Simulation summary

When Ag5Au6Zn (Cmmm) is calculated with r2SCAN meta-GGA, the N(EF) is 0.28 per eV per atom.

We ran r2SCAN meta-GGA on Zr4AuZn3 (Pmm2) and found that its NN Zn–Zn separation is 2.59 Å, its first-neighbor distance r(Au–Zn) is 2.64 Å, its first-neighbor distance r(Zr–Zn) is 2.85 Å and its first-neighbor distance r(Zr–Au) is 2.88 Å.

When Rh2RuO6 (P42/mnm) is calculated with HSE06 hybrid DFT, the calculated energy gap for one spin direction is 1.61 eV.

We ran r2SCAN meta-GGA on RhZn2 (Cmcm) and found that its average volume per atom is 13.4 A^3/atom.

When CrV2WN4 (P3m1) (P3m1 order with 9% unlike pairs) is calculated with r2SCAN meta-GGA, the ρ is 9.168 g/cc and the nearest-neighbor distance averaged over all atoms is 2.072 Å.

We ran r²SCAN+U on SrFe4O7 (P-31m) and found that its compression modulus is 136 GPa.

We ran r2SCAN meta-GGA on Sc2NiAg (P4/mmm) and found that its worst-axis ρ0λ is 9.21 ×10⁻¹⁶ Ω m².

We ran r2SCAN meta-GGA on SrPtZn6 (P4/mmm) and found that its average volume per atom is 18.9 A^3/atom.

When Li3MnSiO4(CO3) (P21/m) is calculated with r²SCAN+U, the electric field gradient Vzz at C is 2.94 ×10²¹ V/m² and the C-site field-gradient asymmetry parameter is 0.21.

When Mg2RuB6 (Pbam) is calculated with r²SCAN+rVV10, the average volume per atom is 9.3 A^3/atom.

When NaNiCo3O8 (C2/m) is calculated with r²SCAN+U, the modulus of the nickel nuclear quadrupole coupling e²Qq/h is 5.87 MHz and the maximum nickel nuclear quadrupole resonance (NQR) frequency is 2.93 MHz.

We ran r²SCAN+rVV10 on Y7C3OI6 (Pmma) and found that its average QTAIM charge of Y is 1.84 e, its average QTAIM charge of C is -2.35 e, its average QTAIM charge of O is -1.45 e and its average QTAIM charge of I is -0.73 e.

When BeTe (R-3m) is calculated with r²SCAN+rVV10, the electric field gradient Vzz at Be is 0.064 ×10²¹ V/m², the Be-site field-gradient asymmetry parameter is 0.00, the modulus of the beryllium nuclear quadrupole coupling e²Qq/h is 0.082 MHz, the maximum beryllium nuclear quadrupole resonance (NQR) frequency is 0.041 MHz, the electric field gradient Vzz at Te is 2.97 ×10²¹ V/m² and the Te-site field-gradient asymmetry parameter is 0.00.

When ScHfSn4 (Amm2) is calculated with r2SCAN meta-GGA, the imaginary part of the dielectric constant due to interband transitions at 0.5 eV is 63, the imaginary part of the dielectric constant due to interband transitions at 0.75 eV is 49, the imaginary part of the dielectric constant due to interband transitions at 1 eV is 46, the imaginary part of the dielectric constant due to interband transitions at 1.25 eV is 39, the imaginary part of the dielectric constant due to interband transitions at 1.5 eV is 31 and the imaginary part of the dielectric constant due to interband transitions at 2 eV is 27.

When Ti3VCo2 (P4/mmm) is calculated with r2SCAN meta-GGA, the μ_0M_s is 0.068 T and the spin polarization P at the Fermi energy is -55 %.

We ran r2SCAN meta-GGA on Y2Co2AlSn3 (Cm) and found that its N(EF) is 0.29 per eV per atom.